Calculated properties

According to r2SCAN with HSE06 band edges, PtIn2 on Si(111) (remark: this method failed its lab check) has a Schottky barrier height for electrons of 0.82 eV and a Schottky barrier height for holes of 0.30 eV.
When Al on InAs is measured, the Schottky barrier for holes is 0.38 eV ((110) face, 80 K, p-type, atomically clean or etched surface). According to r2SCAN with HSE06 band edges, the interface between Al and InAs(110) (remark: this method failed a lab check: a barrier's change between two contacts on one III–V crystal; this method failed a lab check: a barrier's change between two nitrides or other such compounds on Si or Ge) has a Schottky barrier height for electrons of -0.486 eV and a Schottky barrier height for holes of 0.735 eV.
According to r2SCAN+rVV10 with HSE06 band edges, P63/mmc Ti(10-11) on I-42d AgInSe2(103) (remark: this method failed a lab check: a barrier's change between two metals on one substrate) has a Schottky barrier height for electrons of 0.00 eV and a Schottky barrier height for holes of 0.89 eV.
At the r2SCAN+rVV10 with HSE06 band edges level, the C15 ScNi₂(110)/tetragonal InGaAs₂(112) [zincblende (110)] contact (remark: this method failed a lab check: a barrier's change between two metals on one substrate) shows a Schottky barrier height for electrons of 0.05 eV and a Schottky barrier height for holes of 0.51 eV.
When Pt on ZnO is measured, the Schottky barrier for electrons is 0.75 eV (high vacuum-cleaved surface). At the r2SCAN+rVV10 with HSE06 band edges level, wurtzite-type ZnO(112̄0) with a Pt(111) overlayer shows a Schottky barrier height for electrons of 0.60 eV.
At the r2SCAN+rVV10 with HSE06 band edges level, the hexagonal YCu₅(0001)/orthorhombic RuP₂(010) contact (remark: this method failed a lab check: a barrier's change between two metals on one substrate) shows a Schottky barrier height for electrons of -0.01 eV and a Schottky barrier height for holes of 1.05 eV.
At the r2SCAN+rVV10 with HSE06 band edges level, the cubic RuAl(100)/cubic Y₂O₃(110) contact, lattice match 2 (remark: this method failed a lab check: a barrier's change between two metals on one substrate) shows a Schottky barrier height for electrons of 2.07 eV and a Schottky barrier height for holes of 3.61 eV.
According to r2SCAN+rVV10 with HSE06 band edges, a TaN(110) contact to 1L InSe (remark: the sheet didn't stay whole; this method failed a lab check: a barrier's change between two contacts, against spectra) has a Schottky barrier height for electrons of 1.074 eV and a Schottky barrier height for holes of 1.338 eV.
According to r2SCAN+rVV10 with HSE06 band edges, the fcc Au(111)/trigonal Ge₂Sb₂Te₅(0001) contact (remark: this method failed a lab check: a barrier's change between two metals on one substrate) has a Schottky barrier height for electrons of 0.0530 eV and a Schottky barrier height for holes of 0.280 eV.
According to r2SCAN with HSE06 band edges, La4Rh3 on AlGaAs2(001) (remark: this method failed its lab check) has a Schottky barrier height for electrons of 0.56 eV and a Schottky barrier height for holes of 1.18 eV.
At the r2SCAN with HSE06 band edges level, the interface between AuCu and α-Ga₂O₃(112̄0) (remark: this method failed its lab check) shows a Schottky barrier height for electrons of 1.05 eV and a Schottky barrier height for holes of 3.58 eV.
According to r2SCAN with HSE06 band edges, the interface between Mg₂La and AlN(101̄0) (remark: this method failed its lab check) has a Schottky barrier height for electrons of 2.17 eV and a Schottky barrier height for holes of 3.43 eV.
According to r2SCAN+rVV10 with HSE06 band edges, the bcc Li(100)/cubic Ca₃SnO(100) contact, lattice match 2 (remark: this method failed a lab check: a barrier's change between two metals on one substrate) has a Schottky barrier height for electrons of 0.240 eV and a Schottky barrier height for holes of 0.000981 eV.
At the r2SCAN+rVV10 with HSE06 band edges level, the cubic TaN(100)/monoclinic HfZrO₄(001) [ferroelectric hafnia (100)] contact (remark: this method failed a lab check: a barrier's change between two metals on one substrate) shows a Schottky barrier height for electrons of 1.06 eV and a Schottky barrier height for holes of 4.66 eV.
At the r2SCAN+rVV10 with HSE06 band edges level, the rhombohedral Ni₃Se₂(101̄1)/rhombohedral CuAlO₂(011̄2) contact (remark: this method failed a lab check: a barrier's change between two metals on one substrate) shows a Schottky barrier height for electrons of 1.82 eV and a Schottky barrier height for holes of 1.67 eV.
At the r2SCAN+rVV10 with HSE06 band edges level, the oP₁₀-CrB₄(101)/cubic BaSe(100) contact (remark: this method failed a lab check: a barrier's change between two metals on one substrate) shows a Schottky barrier height for electrons of 1.01 eV and a Schottky barrier height for holes of 1.66 eV.
According to r2SCAN+rVV10 with HSE06 band edges, the hexagonal Zn(0001)/chalcopyrite AgAlTe₂(101) contact (remark: this method failed a lab check: a barrier's change between two metals on one substrate) has a Schottky barrier height for electrons of 1.12 eV and a Schottky barrier height for holes of 0.84 eV.
At the r2SCAN+rVV10 with HSE06 band edges level, the CsCl-type PrHg(100)/cubic RbF(100) contact, lattice match 2 (remark: this method failed a lab check: a barrier's change between two metals on one substrate; 4f levels left out) shows a Schottky barrier height for electrons of 0.345 eV and a Schottky barrier height for holes of 7.40 eV.
At the r2SCAN+rVV10 with HSE06 band edges level, the cubic LaSn₃(111)/trigonal La₂O₃(0001) contact (remark: this method failed a lab check: a barrier's change between two metals on one substrate) shows a Schottky barrier height for electrons of 2.40 eV and a Schottky barrier height for holes of 2.88 eV.
At the r2SCAN with HSE06 band edges level, the interface between YSi and AlGaAs₂(001) (remark: this method failed a lab check: a barrier's change between two contacts on one III–V crystal; this method failed a lab check: a barrier's change between two nitrides or other such compounds on Si or Ge) shows a Schottky barrier height for electrons of 0.550 eV and a Schottky barrier height for holes of 1.19 eV.
According to r2SCAN with HSE06 band edges, the interface between WRh₃ and 6H-SiC(0001) (remark: this method failed its lab check) has a Schottky barrier height for electrons of 1.65 eV and a Schottky barrier height for holes of 1.26 eV.
At the r2SCAN+rVV10 with HSE06 band edges level, the hexagonal Pd₂Si(112̄1)/trigonal Te(101̄0) contact (remark: this method failed a lab check: a barrier's change between two metals on one substrate) shows a Schottky barrier height for electrons of 0.25 eV and a Schottky barrier height for holes of 0.16 eV.
According to r2SCAN with HSE06 band edges, the interface between Sb and Ge(111) has a Schottky barrier height for electrons of 0.38 eV and a Schottky barrier height for holes of 0.27 eV.
At the r2SCAN+rVV10 with HSE06 band edges level, the cubic La(110)/orthorhombic NdRhO₃(100) contact (remark: this method failed a lab check: a barrier's change between two metals on one substrate; 4f levels left out) shows a Schottky barrier height for electrons of 0.700 eV and a Schottky barrier height for holes of 1.56 eV.